First-principles data

## Ir2 Ta1 Ti1 (space group #6)
r2SCAN results
conventional cell volume: 62.82 Å³
number of formula units Z: 1

## Cl6 Hg1 Rb1 Tl1 (space group #149)
r2SCAN results
cell volume V (9 atoms): 295.0 Å³

## Al1 As2 Ga2 Sb1 (space group #156)
r2SCAN results
unit cell volume: 149.6 Å³
number of atoms in the cell: 6

## Co1 V7 (space group #229)
PBEsol results
unit cell volume: 198.6 Å³
number of formula units Z: 2

## diamond cubic Si (space group #227)
MS2 results
unit cell volume: 160.7 Å³
number of atoms in the cell: 8

## Ag1 Au1 S1 (space group #11)
r2SCAN+rVV10 results
volume of the conventional unit cell: 131.9 Å³
number of formula units Z: 2

## InRhTiO5 (space group P21/c)
r2SCAN results
unit cell volume (64 atoms): 718.7 Å³
volume per atom: 11.23 Å³

## Sc3Mg4Al (space group Immm)
r2SCAN results
cell volume: 351.5 Å³
number of atoms in the cell: 16
volume per atom: 21.97 Å³

## Nb1 P3 Ta2 (space group #190)
PET-OMat-S (machine-learned potential) results
unit cell volume (12 atoms): 216.5 Å³

## Zn4N2Se (space group Cmcm)
r2SCAN results
conventional cell volume: 365.8 Å³
number of formula units Z: 4

## β-Bi2O3
PET-OMAD-S (machine-learned potential) results
conventional cell volume (Z = 4): 334.5 Å³

## O12 Sc4 Ti3 (space group #2)
HSEsol results
unit cell volume: 396.0 Å³
number of atoms in the cell: 38

## Y-124 (Ba2YCu4O8)
r2SCANh results
cell volume: 402.9 Å³
number of atoms in the cell: 30

## Cd5Pb3S2Se2Te4 (space group Fmmm)
PBEsol results
volume of the conventional unit cell (Z = 4): 1702 Å³
volume per atom: 26.59 Å³

## As1 F4 K1 O1 (space group #14)
r2SCAN results
unit cell volume (28 atoms): 396.8 Å³

## Hg1 S3 Te1 Zn3 (space group #8)
PET-OMAD-S (machine-learned potential) results
unit-cell volume: 363.3 Å³
number of atoms in the cell: 16

## Co1 Hf1 Ru1 Sc1 (space group #216)
HSE06 results
unit cell volume: 254.8 Å³
number of formula units Z: 4
volume per atom: 15.92 Å³

## H16 O4 P2 Si6 (space group #2)
SevenNet-0+D3(BJ) (machine-learned potential) results
remark: doubtful: it relaxed to a cell whose proportions differ from the given one's by over 8%
cell volume (Z = 1): 324.3 Å³

## Pd1 Rb2 S1 Se1 (space group #12)
AM05 results
volume of the conventional unit cell (Z = 4): 556.7 Å³

## Mn3Cr(PO4)4 (space group Pm)
r2SCAN+U results
volume of the unit cell (Z = 1): 269.8 Å³
volume per atom: 11.24 Å³

## beta-Cr2N (space group P-31m)
r2SCAN results
volume of the conventional unit cell: 85.24 Å³
number of atoms in the cell: 9

## B1 La1 N1 Rh1 (space group #129)
r2SCAN results
unit cell volume: 112.5 Å³
number of formula units Z: 2

## ilmenite-type CaSnO3
PBEsol results
cell volume V (hexagonal axes, 30 atoms): 399.6 Å³

## Nb6 O21 Sr7 (space group #148)
r2SCAN+rVV10 results
conventional cell volume (hexagonal axes): 1342 Å³
number of atoms in the cell: 102

## rocksalt EuO
r2SCAN results
unit cell volume (Z = 4): 128.0 Å³

## Heusler MgNi2In
r2SCAN results
cell volume: 229.0 Å³
number of atoms in the cell: 16

## C1 Si1 (space group #166)
PBEsol results
cell volume (hexagonal axes): 130.9 Å³
number of atoms in the cell: 12

## Cs1 In4 S5 (space group #12)
r2SCAN results
volume of the conventional unit cell: 1080 Å³
number of formula units Z: 4

## P1 Ru2 Si1 (space group #26)
PBEsol results
volume of the unit cell (8 atoms): 104.9 Å³

## Ge3 Pb1 Te4 (space group #160)
HSE06 results
unit cell volume (hexagonal axes): 728.7 Å³
number of formula units Z: 3

## Pt2 Si3 V1 (space group #26)
PET-OMat-S (machine-learned potential) results
unit cell volume: 174.6 Å³
number of formula units Z: 2

## As5 Ga4 In1 (space group #160)
PBEsol results
volume of the conventional unit cell (hexagonal axes): 712.4 Å³
number of formula units Z: 3